Calculated properties

Compound; Symmetry; Functional; Result
Bi2CoFeO6; Pmc21; r2SCAN+U; unit-cell volume (Z = 2) 266.6 Å³
CdCuSi; F-43m, cubic; SCAN+rVV10; "unit-cell volume 206.6 Å³; number of formula units Z 4"